DFT results

We ran r²SCAN on a (011) slab of Ni2 Rh1 Sc6 in Immm, #71 (spin-paired calculation) and found that its WF is 3.5 eV. When Pd2IrSe6 in C2/m is calculated with r2SCAN+rVV10 (remark: metallic, and in good metals electrons carry most of the heat), the bulk-to-shear modulus ratio is 2.07, the longitudinal sound velocity is 3.64 km/s, the transverse sound velocity is 1.97 km/s, the mean sound velocity v$_{m}$ is 2.20 km/s, the Debye characteristic temperature is 241 K and the amorphous limit of the lattice thermal conductivity is 0.57 W/m·K. When α-YbPdSn is calculated with r²SCAN, the ΔE$_{f}$ is -0.9 eV/atom. When Cu2 Ge3 O8 in C2/m, #12 is calculated with r2SCAN+U, the ΔE$_{f}$ is -1.5 eV/atom. When La2AgInSe5 in Pnma is calculated with r2SCAN+rVV10, the ⟨V$_{Bader}$⟩(Ag) is 20.0 Å³, the ⟨V$_{Bader}$⟩(La) is 21.6 Å³, the ⟨V$_{Bader}$⟩(In) is 17.0 Å³ and the ⟨V$_{Bader}$⟩(Se) is 29.4 Å³. We ran r2SCAN+rVV10 with HSE06 band edges on rhombohedral ZnPtF$_{6}$(01$\bar{1}$2) on top of HfO$_{2}$(010) [Pbca] and found that its valence band offset ΔE$_{v}$ (positive if lower in HfO$_{2}$) is -0.29 eV and its conduction band offset ΔE$_{c}$ (positive if lower in HfO$_{2}$) is -2.03 eV. When Mg2ZnTe3 in P63/mcm is calculated with PBEsol+U, the volume is 27 Å³ per atom. When Cu3Au-type Pt$_{3}$Cd is calculated with r²SCAN, the calculated band gap with SOC is 0.00 eV. We ran HSE on tetragonal ZnSnP$_{2}$(100) on top of tetragonal AlInP$_{2}$(001) [zincblende (100)], coincidence cell 3 (remark: not checked against measurements) and found that its valence band offset ΔE$_{v}$ (positive if lower in AlInP$_{2}$) is 0.31 eV and its conduction band offset ΔE$_{c}$ (positive if lower in AlInP$_{2}$) is -0.15 eV. When Ga1 Na3 S3 in P2$_{1}$/c, #14 is calculated with r²SCAN, the average on-site IFC (Na) is 31 N/m, the average on-site IFC (Ga) is 200 N/m and the average on-site IFC (S) is 106 N/m. We ran r2SCAN+rVV10 on Cl5 Hg2 Na1 in P1, #1 and found that its ΔE$_{f}$ is -1.1 eV/atom. When Li on Mg's site in Mg2CdTe3 in Cc (site 4a at 0.0 0.25 0.5) is calculated with r2SCAN+rVV10 with HSE06 band edges (remark: further charges may be stable), the acceptor ionization energy (0/-1) is 0.51 eV and the trap depth E$_{c}$ − E$_{t}$ (0/-1) is 2.20 eV. We ran r²SCAN on Au7 Ca3 Ge2 Sn2 in Imm2, #44 and found that its 4s orbital population per Ge atom (occupied states) is 1.6, its mean energy of the filled germanium 4s states measured from the Fermi level is -9.02 eV, its 4p orbital population per Ge atom (occupied states) is 3.4 and its mean energy of the filled germanium 4p states measured from the Fermi level is -3.54 eV. When Al4 Mg1 Ni1 O8 in R3m, #160 is calculated with r2SCAN+U, the mean Bader charge on magnesium atoms is 1.74 e, the mean Bader charge on nickel atoms is 1.29 e, the mean Bader charge on aluminum atoms is 2.58 e and the mean Bader charge on oxygen atoms is -1.67 e. We ran r2SCAN+rVV10 on ordered Cs$_{0.6}$Li$_{0.4}$Br$_{0.6}$Cl$_{0.4}$ in I4/mmm, #139 and found that its distance to the convex hull is 36 meV per atom, its E$_{coh}$ is 3.31 eV/atom and its mass per unit volume is 3.60 g/cm^3. When WPt2Zn in P4/mmm is calculated with r²SCAN, the interband imaginary permittivity ε″ at 0.5 eV is 60, the interband imaginary permittivity ε″ at 0.75 eV is 46, the interband imaginary permittivity ε″ at 1 eV is 44, the interband imaginary permittivity ε″ at 1.25 eV is 34, the interband imaginary permittivity ε″ at 1.5 eV is 29 and the interband imaginary permittivity ε″ at 2 eV is 19.